Simulation summary

We ran DFT (r2SCAN) on Zn7S2Se2Te3 (R3m, #160) and found that its lowest zone-center optical phonon frequency (negative if imaginary) is 26.50 cm^-1, its lattice thermal conductivity (κ_xx + κ_yy + κ_zz)/3 at 300 K is 8.101 W m⁻¹ K⁻¹, its lattice thermal conductivity perpendicular to the c axis at 300 K is 8.643 W m⁻¹ K⁻¹, its lattice contribution to the c-axis thermal conductivity at 300 K is 7.017 W m⁻¹ K⁻¹ and its average κ_L at 300 K (isotopically pure) is 8.341 W m⁻¹ K⁻¹.
We ran DFT (r2SCAN) on NbFe4B2 (Cmmm) and found that its d ln M/d ln V is 0.91.
When SrIn2SnO6 (R3, #146) is calculated with DFT-PBEsol, the G_VRH is 53.49 GPa, the Hill-averaged Young's modulus is 142.4 GPa, the elastic stiffness constant C11 is 238.7 GPa, the elastic stiffness constant C12 is 129.4 GPa and the elastic stiffness constant C13 is 90.28 GPa.
We ran DFT (r2SCAN) on Ba2DyReO6 (Fm-3m) and found that its Pugh's ductility index (B/G) is 2.24, its longitudinal speed of sound is 5.56 km s⁻¹, its shear sound velocity is 2.94 km s⁻¹, its v_m is 3.29 km s⁻¹, its Debye temperature θ_D is 399 K and its glass limit of κ_lat is 1.1 W m⁻¹ K⁻¹.
When Zr2Pd3In (P-3m1, #164) is calculated with DFT (r2SCAN), the (ρλ)_max (worst transport axis) is 24.4 ×10⁻¹⁶ Ω m².
We ran r2SCAN+rVV10 on C12H14ClN5O2S (P-1, #2) and found that its nitrogen 2p occupation number per atom is 3.3, its occupied N 2p band center relative to the valence band maximum is -5.23 eV, its sulfur 3p occupation number per atom is 4.4, its occupied S 3p band center relative to the valence band maximum is -1.54 eV, its chlorine 3p occupation number per atom is 5.1 and its occupied Cl 3p band center relative to the valence band maximum is -3.55 eV.
When Ba2ScAlSe5 (Cmc21, #36) is calculated with r2SCAN+rVV10 and r2SCAN, the maximum effective transverse piezoelectric stress constant of a clamped thin film is 0.40 C/m² and the largest energy harvesting figure of merit e_31,f²/ε is 1.4 GPa.
We ran MS-B86bl on Li4Al3GaSe8 (I-4m2, #119) (remark: doubtful: it includes the strain energy of another functional's geometry) and found that its ΔE_f is -1.0 eV per atom.
We ran DFT (r2SCAN) on LaRuGeF (P4/nmm) and found that its calculated energy band gap is 0.0 eV.
We ran hybrid DFT (HSE06) on PbYbSnTe3 (P3m1, #156) and found that its calculated energy band gap is 1.1 eV.
We ran DFT (r2SCAN) on Pt5Zn4Ga (P4/mmm) and found that its Re(ε) at 633 nm is -5.2 and its imaginary part of the dielectric function at 633 nm is 13.
We ran DFT-PBEsol on CaSnAs (P4/nmm, #129) and found that its total magnetic moment per atom is 0.0 μB/atom.
When FeNi2InN (P4/mmm, #123) is calculated with DFT (r2SCAN), the In-site V_zz is 3.79 ×10²¹ V/m², the electric field gradient asymmetry η at the indium nucleus is 0.00, the In quadrupolar coupling constant C_Q (absolute value) is 70.7 MHz, the In NQR frequency ν_NQR (highest line) is 11.8 MHz, the N-site V_zz is -1.46 ×10²¹ V/m² and the electric field gradient asymmetry η at the nitrogen nucleus is 0.00.
When Sc3Ga3Al2 (Cmcm) is calculated with DFT (r2SCAN), the ΔE_f is -0.6 eV per atom.
We ran BLYP on C15 LaRu2 (Fd-3m) and found that its length of lattice vector a is 7.857 angstrom. Measurements on it find a = 7.702 Å (cubic Laves phase, MgCu2 type).
We ran r2SCAN+rVV10 on Sr2Au2Bi (P4/mbm, #127) and found that its bare intraband plasma frequency ħω_p is 4.86 eV, its unscreened plasma energy (minimum over polarisation directions) is 4.49 eV, its lowest plasmon energy is 2.56 eV, its spectral width of the transmission window above the plasmon is 0.00 eV and its percentage of solar radiation absorbed by an opaque slab is 41 %.
When AgUCl6 (C2/m, #12) is calculated with r2SCAN+rVV10, the Ag-site V_zz is 3.88 ×10²¹ V/m² and the electric field gradient asymmetry η at the silver nucleus is 0.42.
When Na3TeO3F3 (R3, #146) (external pressure of 3 GPa) is calculated with hybrid DFT (HSE06), the lowest zone-center optical phonon frequency (negative if imaginary) is 134.6 cm^-1.
We ran DFT (r2SCAN) on Nb6PdGa (R-3, #148) and found that its V/N is 17 A^3/atom.
We ran DFT (r2SCAN) on Mg2Zn5S5Se2 (R3m) and found that its V/N is 21 A^3/atom.
We ran r2SCAN+rVV10 on AgCu2TeSe4 (I-42m, #121) and found that its density of electronic states at ε_F is 0.63 per eV per atom.
We ran r2SCAN+rVV10 on Mg4MnSe5 (Cm, #8) and found that its ΔE_f is -1.3 eV per atom.
We ran r2SCAN+D3(BJ)-ATM on Cs2AgBiCl6 double perovskite (Fm-3m, #225) (-2.4% biaxial strain parallel to (001)) and found that its lowest zone-center optical phonon frequency (negative if imaginary) is -37.38 cm^-1, its average high-frequency dielectric constant is 3.924, its n_avg (long-wavelength limit, mean over directions) is 1.981 and its Δn (n_e − n_o) is -0.054.
When Ru5Al2In (Cmmm, #65) is calculated with MGGAC, the total magnetic moment per atom is 0.3 μB/atom.
When PdAl4Si (P4/mmm, #123) is calculated with DFT (r2SCAN), the ΔE_f is -0.3 eV per atom.
When CuRhO3 (Cmmm, #65) is calculated with r2SCAN+U, the avg. Bader vol. (Cu) is 9.9 Å³, the avg. Bader vol. (Rh) is 11.2 Å³ and the avg. Bader vol. (O) is 10.3 Å³.
We ran DFT-PBEsol on Mg3Pt2Au (P4/mmm) and found that its V/N is 16 A^3/atom.
When Ba2SmOsO6 (Fm-3m, #225) is calculated with DFT (r2SCAN), the Curie-Weiss temperature Θ_CW (4f moments not included) is -385 K.
We ran r2SCAN+rVV10 on InGeAsS (P3m1) (at 600 K) and found that its median heat-carrier MFP is 32 nm, its median v_g (heat carriers) is 2.1 km s⁻¹ and its median lifetime of heat-carrying phonons is 14 ps.
When the (110) surface of Ta5Si (Cmmm) (ending in Si over Ta) is calculated with DFT (r2SCAN), the work function is 4.7 eV.
We ran r2SCAN+rVV10 on Na2TaCl6 (P21/c, #14) and found that its NN Ta–Cl separation is 2.39 angstrom and its NN Na–Cl separation is 2.77 angstrom.
We ran hybrid DFT (HSE06) on the As_N defect in SrCa2N2 (P-3m1, #164) (1 in every 12 substituted) and found that its calculated widest DOS gap near the Fermi level E_F is 2.432 eV and its calculated E_LUMO − E_HOMO is 2.432 eV.